compound & space group & theory & result \\
\hline
AlNaSiO$_4$ & I$\bar{4}$ & hybrid DFT (HSE06) & volume of the conventional unit cell 188.0 Å³; number of atoms in the cell 14 \\
magnesium iron vanadium oxide (MgFe$_5$V$_6$O$_{24}$) & P$\bar{1}$ & r2SCAN+U & unit cell volume 428.4 Å³; number of formula units Z 1 \\
Cd2Sn2NAs3 & C2 & DFT (r2SCAN) & volume of the conventional unit cell (16 atoms) 391.5 Å³ \\
lithium titanium oxide (LiTiO$_2$) & I4$_1$/amd & DFT (r2SCAN) & unit cell volume (Z = 4) 138.0 Å³ \\
Sr-Mg-Fe compound SrMgFe$_2$ & I4/mmm & DFT (r2SCAN) & unit-cell volume 178.7 Å³; number of atoms in the cell 8 \\
Ru-Cu compound RuCu & R$\bar{3}$m & PET-OMAD-S (machine-learned potential) & unit cell volume (hexagonal axes) 75.69 Å³; number of atoms in the cell 6; volume per atom 12.62 Å³ \\
Pt-Ag-Au compound Pt$_3$Ag$_2$Au & P4/mmm & EAM (force field) & cell volume (6 atoms) 94.92 Å³; volume per atom 15.82 Å³ \\
Y-Au-Sn compound Y$_2$Au$_2$Sn & P4$_2$/mnm & r2SCAN+rVV10 & unit cell volume 460.0 Å³; number of formula units Z 4 \\
V-Zn compound V$_5$Zn & Cmmm & DFT (r2SCAN) & unit cell volume 164.5 Å³; number of formula units Z 2 \\
Mo-Rh-Pt compound Mo$_3$Rh$_2$Pt & P4/mmm & HSE12s & volume of the unit cell (6 atoms) 86.15 Å³; volume per atom 14.36 Å³ \\
silver nickel chloride (Ag$_5$NiCl$_{12}$) & C2/m & r2SCAN+U+rVV10 & unit cell volume (Z = 2) 817.6 Å³ \\
lead titanium tantalum oxide (Pb$_2$TiTaO$_6$) & P4/mmm & MACE-MPA-0 (machine-learned potential) & unit cell volume (Z = 1) 132.7 Å³ \\
Li$_3$TlH$_8$N$_4$ & I$\bar{4}$ & DFT (PBEsol) & unit cell volume 329.6 Å³; number of formula units Z 2 \\
alpha-GaO(OH) & Pnma & r2SCAN+rVV10 & cell volume V 129.8 Å³; number of formula units Z 4 \\
hafnium tin oxide (Hf$_3$SnO$_8$) & I$\bar{4}$2m & SevenNet-l3i5 (machine-learned potential) & unit cell volume (24 atoms) 275.6 Å³ \\
VSiO$_2$ & R$\bar{3}$m & DFT (PBEsol) & unit-cell volume (hexagonal axes) 114.3 Å³; number of formula units Z 3 \\
Cs$_2$H$_2$SSe & Pm & DFT (PBEsol) & unit cell volume (Z = 1) 186.1 Å³ \\
calcium platinum bromide (CaPtBr$_6$) & R$\bar{3}$ & hybrid DFT (HSE06) & conventional cell volume (hexagonal axes, Z = 3) 712.7 Å³ \\
t-ZrO$_2$ & - & DFT (PBE) & volume of the unit cell (Z = 2) 68.73 Å³; volume per atom 11.45 Å³ \\
ordered PbSe$_{0.75}$Te$_{0.25}$ & Cmmm & SevenNet-l3i5 (machine-learned potential) & unit-cell volume 502.1 Å³; number of atoms in the cell 16 \\
Cd$_6$S$_5$Se & P31m & DFT (r2SCAN) & cell volume (12 atoms) 311.3 Å³ \\
Re2Be3B & P63/mmc & DFT (r2SCAN) & volume of the unit cell (Z = 2) 112.2 Å³ \\
lead niobium nitride (Pb$_2$NbN$_3$) & C2/c & DFT (r2SCAN) & volume of the conventional unit cell 894.5 Å³; number of formula units Z 8; volume per atom 18.64 Å³ \\
hexagonal perovskite barium nickelate & - & r2SCAN+rVV10 & cell volume (10 atoms) 130.0 Å³ \\